{"formula": "LaAu2O4", "sg": "No. 15", "xc": "r2SCAN meta-GGA", "M_tot per f.u. [μ_B]": 0.00}
{"formula": "Lu2In3Sn3", "sg": "No. 166", "xc": "r2SCAN+rVV10", "M_tot per f.u. [μ_B]": 0.00}
{"formula": "ZrCoGe", "sg": "No. 62", "xc": "r2SCAN meta-GGA", "M_tot per f.u. [μ_B]": 0.00}
{"formula": "CsTlHfF6", "sg": "No. 147", "xc": "r2SCAN meta-GGA", "M_tot per f.u. [μ_B]": 0.00}
{"formula": "cubic perovskite KMnF3", "sg": "Pm-3m", "xc": "WC", "M_tot per f.u. [μ_B]": 0.00}
{"formula": "Pu2BrCl5", "sg": "No. 6", "xc": "r2SCAN+rVV10", "M_tot per f.u. [μ_B]": 0.00}
{"formula": "Gd2MoO2", "sg": "No. 139", "xc": "r2SCAN-L", "remark": "another spin order may be lower", "M_tot per f.u. [μ_B]": 17.90}
{"formula": "La2FeAlO6", "sg": "P4/mmm", "xc": "r2SCAN meta-GGA", "remark": "doubtful; another spin order may be lower", "M_tot per f.u. [μ_B]": 4.64}